Calculated properties

Formula	Symmetry	Theory	Remark	Result
ZrGeSe₃S	No. 36	HSE06 with spin–orbit coupling	-	S_undoped(600 K) 110 μV/K; S_undoped(900 K) 64 μV/K
CaCu₄As₂	No. 166	r2SCAN with spin–orbit coupling	The undoped crystal's own electrons and holes change the coefficient by 10 μV/K or more up to 10²¹ per cm³ at 300 K, up to 10²¹ at 600 K and up to 10²¹ at 900 K, and the second set's often at heavier doping and lower temperature too. Those values, of which some even have their sign reversed, hang on the overlap, and on giving electrons and holes the same relaxation time. r2SCAN can close a real gap. HSE06 gives these bands no gap	intrinsic Seebeck coefficient along the a axis at 300 K -5 μV/K; intrinsic Seebeck coefficient along the a axis at 600 K -8 μV/K; intrinsic Seebeck coefficient along the a axis at 900 K -6 μV/K; intrinsic c-axis thermopower at 300 K -23 μV/K; intrinsic c-axis thermopower at 600 K -43 μV/K; intrinsic c-axis thermopower at 900 K -60 μV/K
Ag8Te3Se	P1	HSE06 with spin–orbit coupling	-	intrinsic Seebeck coefficient along the direction of highest electrical conductivity at 300 K -794 μV/K; intrinsic Seebeck coefficient along the direction of highest electrical conductivity at 600 K -421 μV/K; intrinsic Seebeck coefficient along the direction of highest electrical conductivity at 900 K -303 μV/K; Seebeck coeff. (intrinsic, 2nd most conductive direction, 300 K) -373 μV/K; Seebeck coeff. (intrinsic, 2nd most conductive direction, 600 K) -187 μV/K; Seebeck coeff. (intrinsic, 2nd most conductive direction, 900 K) -137 μV/K
HgAs₂	No. 164	r2SCAN with spin–orbit coupling	The undoped crystal's own electrons and holes change the coefficient by 10 μV/K or more up to 10¹⁸ per cm³ at 300 K, up to 10¹⁹ at 600 K and up to 10²⁰ at 900 K, and the second set's often at heavier doping and lower temperature too. Those values, of which some even have their sign reversed, hang on the gap, and on giving electrons and holes the same relaxation time. r2SCAN usually makes a gap too narrow. HSE06 gives these bands a gap of 0.26 eV	intrinsic Seebeck coefficient along the a axis at 300 K -427 μV/K; intrinsic Seebeck coefficient along the a axis at 600 K -309 μV/K; intrinsic Seebeck coefficient along the a axis at 900 K -272 μV/K; intrinsic c-axis thermopower at 300 K 286 μV/K; intrinsic c-axis thermopower at 600 K 168 μV/K; intrinsic c-axis thermopower at 900 K 116 μV/K
TiGeTe₆	No. 12	HSE06 with spin–orbit coupling	-	S_undoped(300 K) -81 μV/K; S_undoped(600 K) -18 μV/K; S_undoped(900 K) 1 μV/K
Ge₈Te₇Se	No. 160	HSE06 with spin–orbit coupling	-	S_undoped(300 K) 113 μV/K; S_undoped(600 K) 141 μV/K; S_undoped(900 K) 115 μV/K
SrMg₂BiSb	No. 156	r2SCAN with spin–orbit coupling	The undoped crystal's own electrons and holes change the coefficient by 10 μV/K or more up to 10¹⁸ per cm³ at 900 K, and the second set's often at heavier doping and lower temperature too. Those values hang on the gap, and on giving electrons and holes the same relaxation time. r2SCAN usually makes a gap too narrow. HSE06 gives these bands a gap of 0.86 eV	S_undoped(600 K) -104 μV/K; S_undoped(900 K) -106 μV/K
InPSe₃S	No. 1	r2SCAN with spin–orbit coupling	-	intrinsic Seebeck coefficient along the direction of highest electrical conductivity at 900 K -285 μV/K; Seebeck coeff. (intrinsic, 2nd most conductive direction, 900 K) -121 μV/K; intrinsic thermopower along the third most conductive direction at 900 K -486 μV/K
YCu2ScTe4	P2/m	r2SCAN with spin–orbit coupling	The undoped crystal's own electrons and holes change the coefficient by 10 μV/K or more up to 10¹⁸ per cm³ at 300 K, up to 10¹⁹ at 600 K and up to 10²⁰ at 900 K, and the second set's often at heavier doping and lower temperature too. Those values hang on the gap, and on giving electrons and holes the same relaxation time. r2SCAN usually makes a gap too narrow. HSE06 gives these bands a gap of 0.49 eV	intrinsic Seebeck coefficient along the direction of highest electrical conductivity at 300 K 69 μV/K; intrinsic Seebeck coefficient along the direction of highest electrical conductivity at 600 K 45 μV/K; intrinsic Seebeck coefficient along the direction of highest electrical conductivity at 900 K 54 μV/K; Seebeck coeff. (intrinsic, 2nd most conductive direction, 300 K) -92 μV/K; Seebeck coeff. (intrinsic, 2nd most conductive direction, 600 K) -18 μV/K; Seebeck coeff. (intrinsic, 2nd most conductive direction, 900 K) 11 μV/K
MgIn₂SnAs₄	No. 121	r2SCAN with spin–orbit coupling	The undoped crystal's own electrons and holes change the coefficient by 10 μV/K or more up to 10¹⁸ per cm³ at 600 K and up to 10¹⁹ at 900 K, and the second set's often at heavier doping and lower temperature too. Those values hang on the gap, and on giving electrons and holes the same relaxation time. r2SCAN usually makes a gap too narrow. HSE06 gives these bands a gap of 0.85 eV	intrinsic Seebeck coefficient along the a axis at 300 K -766 μV/K; intrinsic Seebeck coefficient along the a axis at 600 K -366 μV/K; intrinsic Seebeck coefficient along the a axis at 900 K -234 μV/K; intrinsic c-axis thermopower at 300 K -749 μV/K; intrinsic c-axis thermopower at 600 K -352 μV/K; intrinsic c-axis thermopower at 900 K -220 μV/K
CdIn4P4S	R3m	r2SCAN with spin–orbit coupling	The undoped crystal's own electrons and holes change the coefficient by 10 μV/K or more up to 10¹⁸ per cm³ at 900 K, and the second set's often at heavier doping and lower temperature too. Those values hang on the gap, and on giving electrons and holes the same relaxation time. r2SCAN usually makes a gap too narrow. HSE06 gives these bands a gap of 1.28 eV	intrinsic Seebeck coefficient along the a axis at 600 K -517 μV/K; intrinsic Seebeck coefficient along the a axis at 900 K -340 μV/K; intrinsic c-axis thermopower at 600 K -831 μV/K; intrinsic c-axis thermopower at 900 K -561 μV/K
LuAl3C3	P63/mmc	r2SCAN with spin–orbit coupling	The undoped crystal's own electrons and holes change the coefficient by 10 μV/K or more up to 10¹⁹ per cm³ at 600 K and up to 10²⁰ at 900 K, and the second set's often at heavier doping and lower temperature too. Those values, of which some even have their sign reversed, hang on the gap, and on giving electrons and holes the same relaxation time. r2SCAN usually makes a gap too narrow. HSE06 gives these bands a gap of 0.70 eV	S_undoped(300 K) -78 μV/K; S_undoped(600 K) -80 μV/K; S_undoped(900 K) -92 μV/K
Cu₂ZnSiSe₂S₂	No. 5	r2SCAN with spin–orbit coupling	-	intrinsic Seebeck coefficient along the direction of highest electrical conductivity at 900 K -485 μV/K; Seebeck coeff. (intrinsic, 2nd most conductive direction, 900 K) -482 μV/K; intrinsic thermopower along the third most conductive direction at 900 K -485 μV/K
CdO	No. 216	r2SCAN with spin–orbit coupling	The undoped crystal's own electrons and holes change the coefficient by 10 μV/K or more up to 10¹⁹ per cm³ at 300 K, up to 10²⁰ at 600 K and up to 10²⁰ at 900 K, and the second set's often at heavier doping and lower temperature too. Those values, of which some even have their sign reversed, hang on the gap, and on giving electrons and holes the same relaxation time. r2SCAN usually makes a gap too narrow. HSE06 gives these bands a gap of 0.97 eV	S_undoped(300 K) -86 μV/K; S_undoped(600 K) -78 μV/K; S_undoped(900 K) -67 μV/K
Ba₃Sn₂	No. 96	HSE06 with spin–orbit coupling	-	intrinsic Seebeck coefficient along the a axis at 600 K -232 μV/K; intrinsic Seebeck coefficient along the a axis at 900 K -124 μV/K
Cu2CdSnTeSe3	Cm	r2SCAN with spin–orbit coupling	The undoped crystal's own electrons and holes change the coefficient by 10 μV/K or more up to 10¹⁹ per cm³ at 300 K, up to 10²⁰ at 600 K and up to 10²⁰ at 900 K, and the second set's often at heavier doping and lower temperature too. Those values, of which some even have their sign reversed, hang on the gap, and on giving electrons and holes the same relaxation time. r2SCAN usually makes a gap too narrow. HSE06 gives these bands a gap of 0.53 eV	S_undoped(300 K) -72 μV/K; S_undoped(600 K) -77 μV/K; S_undoped(900 K) -71 μV/K